First-principles data

## trigonal YGeSbO$_6$ (P312)
HSE06 results
unit cell volume (Z = 1): 108.7 Å³

## cubic MgSc$_3$N$_3$ (Pm$\bar{3}$m)
PBE results
unit cell volume: 90.37 Å³
number of atoms in the cell: 7

## monoclinic BiSb$_3$S$_2$Te$_4$ (Cm)
PBE+D3(BJ) results
unit cell volume (20 atoms): 582.5 Å³

## cubic PtAu (Pm$\bar{3}$m)
EAM (force field) results
unit cell volume (Z = 1): 34.13 Å³

## rhombohedral Na$_2$SiSeO$_6$ (R3)
r²SCAN-L results
unit cell volume (hexagonal axes): 317.4 Å³
number of formula units Z: 3

## tetragonal ZnMn$_2$F$_6$ (P4$_2$/mnm)
r2SCAN results
unit cell volume (Z = 2): 225.7 Å³
volume per atom: 12.54 Å³

## tetragonal Y$_2$Ni$_2$In (P4/mbm)
r2SCAN results
unit cell volume (10 atoms): 198.8 Å³

## rhombohedral Li$_2$Pd$_3$SC$_8$ (R$\bar{3}$m)
PBE results
unit cell volume (hexagonal axes): 692.0 Å³
number of formula units Z: 3